When BaTeI in Immm is calculated with PET-MAD-S 1.6 (machine-learned potential), the unit cell volume (12 atoms) is 534.5 Å³ and the volume per atom is 44.54 Å³. When U3Si in I4/mcm is calculated with PBEsol, the unit cell volume is 294.2 Å³ and the number of atoms in the cell is 16. When Ge$_{4}$SSe$_{3}$ in P4/mmm is calculated with PET-OMAD-S (machine-learned potential), the unit cell volume is 167.2 Å³ and the number of atoms in the cell is 8. We ran PBEsol on TiMnRhSi in F-43m and found that its unit cell volume is 198.1 Å³ and its number of formula units Z is 4.